First-principles data

| Formula | Space group | System | Functional | Band gap by G0W0 from r2SCAN [eV] | Least direct gap within one spin by G0W0 from r2SCAN [eV] | Splitting of the conduction edge between the spins by G0W0 from r2SCAN [eV] | Splitting of the valence edge between the spins by G0W0 from r2SCAN [eV] |
|---|---|---|---|---|---|---|---|
| Al3 Cr1 O6 | R3 | start: r²SCAN | G0W0 from r2SCAN | 5.53 | 5.53 | 0.00 | 0.00 |